{"compound": "Ni3ZnGaAl", "space_group": "Amm2", "method": "r²SCAN", "volume [Å³ per atom]": 11.8}
{"compound": "C18H18O2", "space_group": "P-1", "method": "r²SCAN+rVV10", "mean electron effective mass [electron masses]": 6.40}
{"compound": "Zn2TeSe", "space_group": "P3m1", "system": "holes", "method": "HSE06 + SOC", "Seebeck coefficient at 300 K (doping 1e+18 per cm³) [μV/K]": 385, "Seebeck coefficient at 300 K (doping 1e+19 per cm³) [μV/K]": 199, "Seebeck coefficient at 300 K (doping 1e+20 per cm³) [μV/K]": 71, "Seebeck coefficient at 300 K (doping 1e+21 per cm³) [μV/K]": 24}
{"compound": "MgZr3PdPt2In2", "space_group": "Amm2", "method": "r²SCAN", "interband ε2 (3 eV)": 13, "interband ε2 (5 eV)": 9.6}
{"compound": "(010)-oriented Sc2SiSe surface", "space_group": "Cmcm", "method": "r²SCAN+rVV10", "surface energy [J/m²]": 0.49}
{"compound": "NiPtGeO5", "space_group": "Pc", "method": "r²SCAN+U", "remark": "the magnetic order is undecided", "largest atomic moment [μB]": 1.48, "magnetisation [T]": 0.00}
{"compound": "MnAsO4", "space_group": "Pnc2", "method": "r²SCAN+U", "formation energy [eV per atom]": -1.60}
{"compound": "Ho2O2(SO4)", "space_group": "C2/c", "system": "conduction electrons", "method": "HSE06", "Seebeck coefficient at 300 K (doping 1e+18 per cm³) [μV/K]": -508, "Seebeck coefficient at 300 K (doping 1e+19 per cm³) [μV/K]": -312, "Seebeck coefficient at 300 K (doping 1e+20 per cm³) [μV/K]": -136, "Seebeck coefficient at 300 K (doping 1e+21 per cm³) [μV/K]": -36}
{"compound": "TaVPt2", "space_group": "P4/mmm", "method": "AM05", "remark": "doubtful: it includes the strain energy of another functional's geometry", "energy of mixing from VPt and TaPt in the P4/mmm structure [meV/atom]": -8.961}
{"compound": "C10H6Cl2N2S2", "space_group": "P-1", "method": "r²SCAN", "r2SCAN gap without the coupling [eV]": 2.54}
{"compound": "Sr2AgSn5", "space_group": "I4mm", "system": "119Sn Mössbauer spectrum", "method": "r²SCAN", "mean isomer shift against CaSnO3 or SnO2 [mm/s]": 2.43}
{"compound": "Cu2HgGe0.867Sn0.133S4", "space_group": "I-42m", "system": "configurationally random alloy", "method": "HSE06", "calculated gap bowing [eV]": 0.05}